At the r2SCAN level, orthorhombic Ga1 O1 Zr3 (space group Cmcm) shows an elongation ratio of the Wulff shape of 1.11, an ECS flatness of 1.071, a surface area fraction of the dominant form on the equilibrium crystal shape of 33 %, an average surface energy of the equilibrium crystal shape of 1.75 J m-2, a formation energy at a particle size of 5 nm of -1.267 eV/atom and a sphericity of the Wulff shape of 0.94.

At the r2SCAN level, monoclinic Ga1 Hf2 Si1 (space group P2$_1$/m) shows an elongation ratio of the Wulff shape of 1.01, an ECS flatness of 1.07, a surface area fraction of the dominant form on the equilibrium crystal shape of 32 %, an average surface energy of the equilibrium crystal shape of 1.83 J m-2, a formation energy at a particle size of 5 nm of -0.488 eV/atom and a sphericity of the Wulff shape of 0.90.

According to r2SCAN, alpha-PbO2 (space group Pbcn) has an elongation ratio of the Wulff shape of 1.13, an ECS flatness of 1.12, a surface area fraction of the dominant form on the equilibrium crystal shape of 37 %, an average surface energy of the equilibrium crystal shape of 0.92 J m-2, a formation energy at a particle size of 5 nm of -0.861 eV/atom and a sphericity of the Wulff shape of 0.93.

At the r2SCAN level, Ba2Ir3O8 (space group R-3m) shows an elongation ratio of the Wulff shape of 1, an ECS flatness of 1.37, an average surface energy of the equilibrium crystal shape of 0.799 J m-2, a formation energy at a particle size of 5 nm of -1.446 eV/atom and a sphericity of the Wulff shape of 0.92.